First-principles data

Within DFT-r2SCAN, ScPd4Zn3 [R-3m] is found to have a volume-normalised absorption cross-section of a small spherical particle in water over 400–700 nm of 21 μm²/μm³ and a volume-normalised absorption cross-section of a small spherical particle in water over 700–1350 nm of 6.8 μm²/μm³. The (110) face of chalcopyrite BeGeAs2 was studied in r2SCAN+rVV10, where its surface IP equals 5.26 eV.